Simulation summary

DFT (r2SCAN) predicts that SnCdCu2Te3S [Cm] has an energy of formation of -0.32 eV/atom. r2SCAN + spin-orbit coupling gives MoRb2O2F4 [Cmc21] a r2SCAN gap with the coupling of 4.00 eV. DFT-PBEsol predicts that Ga3NPSb [P3m1] (at 4 GPa) has a lowest optical phonon at the zone centre (negative if imaginary) of 38.12 cm⁻¹. DFT (r2SCAN) gives CuNi9Ta2 [P4/mmm] (remark: metallic, and in good metals electrons carry most of the heat) a bulk over shear modulus of 2.29, a longitudinal sound speed of 5.63 km/s, a transverse sound speed of 2.96 km/s, a mean sound speed of 3.31 km/s, a Debye temperature of 435 K and a minimum lattice thermal conductivity of 1.3 W/(m K). r2SCAN+rVV10 predicts that Ag4Ba2GeSb3 [P-4m2] has a plasma frequency of 2.64 eV, a rms Fermi velocity of 4.64 ×10⁵ m/s, a resistivity times mean free path of 34.9 ×10⁻¹⁶ Ω m², a lowest plasma frequency of 2.14 eV, a highest plasma frequency of 2.85 eV and a resistivity times mean free path along best axis of 30.0 ×10⁻¹⁶ Ω m². DFT (r2SCAN) predicts that IrMnAgO6 [P-31c] has a site moments (Mn) of 2.39 μB, a site moments (Ir) of -0.69 μB and a site moments (O) of -0.11 μB. DFT (r2SCAN) predicts that K3Ag(SO4)2 [P-3m1] has an electron density of states mass of 0.63 m_e, an effective density of conduction states at 300 K of 1.2e+19 per cm³, a distance to the next conduction band of 2.94 eV, a hole mass of 4.9 m_e, a hole density of states mass of 16 m_e and an effective density of valence states at 300 K of 1.6e+21 per cm³. optB88-vdW predicts that Zr6Ge2N [P-31m] (+2% biaxial strain in the (11-20) plane) has a density of states within about 0.2 eV of the Fermi level of 0.913 states/eV per atom. r2SCAN+rVV10 gives amorphous Si59N36H5 at 2.569 g/cm³ (remark: a learned potential made the glass) a pressure of -2.1 GPa. r2SCAN+rVV10 predicts that amorphous Ge23Sb6Se47S24 (remark: a learned potential made the glass; this method failed its lab check; its conductivities tend to be low) has a Allen-Feldman thermal conductivity (600 K) of 0.132 W/(m K). DFT (r2SCAN) gives Ir2RhV [Amm2] a permittivity at 633 nm (ε1) of 12 and a permittivity at 633 nm (ε2) of 58. DFT (r2SCAN) gives MgScS2 [R-3m] a density of states within about 0.2 eV of the Fermi level of 0.425 states/eV per atom, a mean Fermi velocity of 4.602 10⁵ m/s, a shear modulus (Hill average) of 59.24 GPa, a Young's modulus (Hill average) of 145.8 GPa, an elastic constant C11 of 166.5 GPa and an elastic constant C12 of 48.10 GPa. r2SCAN+rVV10 gives Sc2BiTl3Te6 [C2/m] an electron mass (at 13° from [10−1]) of 0.29 m_e, an electron mass (along b) of 0.30 m_e and an electron mass (at 19° from [101]) of 0.32 m_e. r2SCAN+U predicts that VMn3O8 [Cmc21] has an energy above hull of 75 meV/atom and a density of 4.65 g/cm³. HSE06 + spin-orbit coupling gives the In0.25Al0.0625Ga0.6875As/In0.4375Al0.5Ga0.0625As0.75P0.25 heterojunction on InP(001) an electron barrier from the first layer into the second of 0.480 eV, a hole barrier from the first layer into the second of 0.343 eV, a calculated first layer's gap of 0.722 eV and a calculated second layer's gap of 1.545 eV. N12 predicts that a (010) film of Nb2C (about 8 Å thick) has a work function of 3.07 eV.